Simulation summary

Ti$_{2}$O(PO$_{4}$)$_{2}$·2H$_{2}$O (P-1, triclinic) was studied in r²SCAN+rVV10, where its unit cell volume equals 406.2 Å³, its number of formula units Z equals 2 and its volume per atom equals 10.69 Å³. Within PET-OMat-S (machine-learned potential), NbTa (R-3m, rhombohedral) is found to have a unit-cell volume (hexagonal axes) of 112.5 Å³ and a number of formula units Z of 3.